Calculated properties

At the HSE06 + SOC level, Bi2Se2S (R-3m, No. 166) shows a thermopower S (undoped, a direction, 300 K) of -114 μV K⁻¹, a thermopower S (undoped, a direction, 600 K) of -94 μV K⁻¹, a thermopower S (undoped, a direction, 900 K) of -82 μV K⁻¹, an undoped thermopower at 300 K with ∇T along c of 13 μV K⁻¹, an undoped thermopower at 600 K with ∇T along c of 39 μV K⁻¹ and an undoped thermopower at 900 K with ∇T along c of 110 μV K⁻¹.

According to HSE06 + SOC, Cu2ZrTeSe2 (C2/m) has a S (undoped, 300 K) of 415 μV K⁻¹, a S (undoped, 600 K) of 221 μV K⁻¹ and a S (undoped, 900 K) of 152 μV K⁻¹.

According to r²SCAN + SOC, W3MoTe2Se6 (P-6m2, No. 187) (remark: The undoped crystal's own electrons and holes change the coefficient by 10 μV/K or more up to 10¹⁸ per cm³ at 600 K and up to 10¹⁹ at 900 K, and the second set's often at heavier doping and lower temperature too. Those values, of which some even have their sign reversed, hang on the gap, and on giving electrons and holes the same relaxation time. r2SCAN usually makes a gap too narrow. HSE06 gives these bands a gap of 1.08 eV) has a S (undoped, 600 K) of -323 μV K⁻¹ and a S (undoped, 900 K) of -268 μV K⁻¹.

At the HSE06 + SOC level, Cs2Te3 (Cmc21) shows a S (undoped, 600 K) of -678 μV K⁻¹ and a S (undoped, 900 K) of -499 μV K⁻¹.

At the r²SCAN + SOC level, HfSnS3 (Pnma, No. 62) (remark: The undoped crystal's own electrons and holes change the coefficient by 10 μV/K or more up to 10¹⁸ per cm³ at 900 K, and the second set's often at heavier doping and lower temperature too. Those values hang on the gap, and on giving electrons and holes the same relaxation time. r2SCAN usually makes a gap too narrow. HSE06 gives these bands a gap of 1.67 eV) shows a thermopower S (undoped, a direction, 600 K) of 1075 μV K⁻¹, a thermopower S (undoped, a direction, 900 K) of 659 μV K⁻¹, a thermopower S (undoped, b direction, 600 K) of -675 μV K⁻¹, a thermopower S (undoped, b direction, 900 K) of -485 μV K⁻¹, an undoped thermopower at 600 K with ∇T along c of 876 μV K⁻¹ and an undoped thermopower at 900 K with ∇T along c of 630 μV K⁻¹.

According to HSE06 + SOC, Ca4Te2SeS (P2/m, No. 10) has a Seebeck coefficient along the maximum-conductivity direction at zero doping and T = 900 K of -108 μV K⁻¹, an intrinsic thermopower along the second most conductive direction at 900 K of -146 μV K⁻¹ and a thermopower S at 900 K (undoped, direction of third-highest electrical conductivity) of -761 μV K⁻¹.

At the r²SCAN + SOC level, 6R-PbI2 shows a S (undoped, 900 K) of -376 μV K⁻¹.

According to r²SCAN + SOC, monoclinic BaBiO3 (C2/m, No. 12) (remark: The undoped crystal's own electrons and holes change the coefficient by 10 μV/K or more up to 10¹⁸ per cm³ at 300 K, up to 10²⁰ at 600 K and up to 10²⁰ at 900 K, and the second set's often at heavier doping and lower temperature too. Those values, of which some even have their sign reversed, hang on the gap, and on giving electrons and holes the same relaxation time. r2SCAN usually makes a gap too narrow. HSE06 gives these bands a gap of 0.59 eV) has a S (undoped, 300 K) of -118 μV K⁻¹, a S (undoped, 600 K) of -65 μV K⁻¹ and a S (undoped, 900 K) of -57 μV K⁻¹.

According to r²SCAN + SOC, SrIn (Fdd2, No. 43) (remark: The undoped crystal's own electrons and holes change the coefficient by 10 μV/K or more up to 10²⁰ per cm³ at 300 K, up to 10²¹ at 600 K and up to 10²¹ at 900 K, and the second set's often at heavier doping and lower temperature too. Those values, of which some even have their sign reversed, hang on the overlap, and on giving electrons and holes the same relaxation time. r2SCAN can close a real gap. HSE06 gives these bands no gap) has a thermopower S (undoped, a direction, 300 K) of -35 μV K⁻¹, a thermopower S (undoped, a direction, 600 K) of -52 μV K⁻¹, a thermopower S (undoped, a direction, 900 K) of -56 μV K⁻¹, a thermopower S (undoped, b direction, 300 K) of -76 μV K⁻¹, a thermopower S (undoped, b direction, 600 K) of -120 μV K⁻¹ and a thermopower S (undoped, b direction, 900 K) of -129 μV K⁻¹.

According to HSE06 + SOC, As2Se2S (C2/m, No. 12) has a Seebeck coefficient along the maximum-conductivity direction at zero doping and T = 600 K of -498 μV K⁻¹, a Seebeck coefficient along the maximum-conductivity direction at zero doping and T = 900 K of -400 μV K⁻¹, an intrinsic thermopower along the second most conductive direction at 600 K of -633 μV K⁻¹, an intrinsic thermopower along the second most conductive direction at 900 K of -416 μV K⁻¹, a thermopower S at 600 K (undoped, direction of third-highest electrical conductivity) of 230 μV K⁻¹ and a thermopower S at 900 K (undoped, direction of third-highest electrical conductivity) of 118 μV K⁻¹.

At the r²SCAN + SOC level, Y4C3 (I-43d, No. 220) (remark: The undoped crystal's own electrons and holes change the coefficient by 10 μV/K or more up to 10¹⁸ per cm³ at 900 K, and the second set's often at heavier doping and lower temperature too. Those values hang on the gap, and on giving electrons and holes the same relaxation time. r2SCAN usually makes a gap too narrow. HSE06 gives these bands a gap of 1.13 eV) shows a S (undoped, 600 K) of 126 μV K⁻¹ and a S (undoped, 900 K) of 142 μV K⁻¹.

At the r²SCAN + SOC level, Cu2CdSiSe2S2 (Fmm2, No. 42) (remark: The undoped crystal's own electrons and holes change the coefficient by 10 μV/K or more up to 10¹⁸ per cm³ at 900 K, and the second set's often at heavier doping and lower temperature too. Those values hang on the gap, and on giving electrons and holes the same relaxation time. r2SCAN usually makes a gap too narrow. HSE06 gives these bands a gap of 1.86 eV) shows a S (undoped, 600 K) of -640 μV K⁻¹ and a S (undoped, 900 K) of -422 μV K⁻¹.

According to r²SCAN + SOC, Cd5OS4 (I-4m2, No. 119) (remark: The undoped crystal's own electrons and holes change the coefficient by 10 μV/K or more up to 10¹⁸ per cm³ at 900 K, and the second set's often at heavier doping and lower temperature too. Those values hang on the gap, and on giving electrons and holes the same relaxation time. r2SCAN usually makes a gap too narrow) has a S (undoped, 900 K) of -517 μV K⁻¹.

At the HSE06 + SOC level, SnSe3 (P2_1/m, No. 11) shows a Seebeck coefficient along the maximum-conductivity direction at zero doping and T = 300 K of -5 μV K⁻¹, an intrinsic thermopower along the second most conductive direction at 300 K of 32 μV K⁻¹, an intrinsic thermopower along the second most conductive direction at 600 K of 57 μV K⁻¹ and an intrinsic thermopower along the second most conductive direction at 900 K of 69 μV K⁻¹.

According to HSE06 + SOC, grumiplucite (Bi2HgS4) (C2/m, No. 12) has a Seebeck coefficient along the maximum-conductivity direction at zero doping and T = 900 K of -470 μV K⁻¹ and an intrinsic thermopower along the second most conductive direction at 900 K of -624 μV K⁻¹.

At the r²SCAN + SOC level, YbCd2Sb2 (P-3m1, No. 164) (remark: The undoped crystal's own electrons and holes change the coefficient by 10 μV/K or more up to 10²¹ per cm³ at 300 K, up to 10²¹ at 600 K and up to 10²¹ at 900 K, and the second set's often at heavier doping and lower temperature too. Those values, of which some even have their sign reversed, hang on the overlap, and on giving electrons and holes the same relaxation time. r2SCAN can close a real gap) shows a thermopower S (undoped, a direction, 300 K) of -48 μV K⁻¹, a thermopower S (undoped, a direction, 600 K) of -70 μV K⁻¹, a thermopower S (undoped, a direction, 900 K) of -77 μV K⁻¹, an undoped thermopower at 300 K with ∇T along c of -26 μV K⁻¹, an undoped thermopower at 600 K with ∇T along c of -58 μV K⁻¹ and an undoped thermopower at 900 K with ∇T along c of -72 μV K⁻¹.